Calculated properties

formula, symmetry, case, theory, result
half-Heusler ScRhTe, -, "biaxial ε∥ = +2.25%, (001) plane", HSE06, lowest zone-centre optic mode frequency (negative when imaginary) 161.1 cm^-1
Ti4C3N, No. 221, -, SevenNet-l3i5 (machine-learned potential), lowest zone-centre optic mode frequency (negative when imaginary) 213.3 cm^-1
ZnAlPS, R3m, -, PET-OMAD-S (machine-learned potential), "lowest zone-centre optic mode frequency (negative when imaginary) 85.64 cm^-1; κl,avg (300 K) 21.46 W/(m·K); lattice thermal conductivity κ⊥ (normal to c) at 300 K 22.08 W/(m·K); lattice contribution to the c-axis thermal conductivity at 300 K 20.22 W/(m·K); average lattice thermal conductivity of the isotopically pure crystal at 300 K 22.25 W/(m·K)"
Si3Ge3N8, R-3m, -, HISS+SOC, lowest zone-centre optic mode frequency (negative when imaginary) 239.6 cm^-1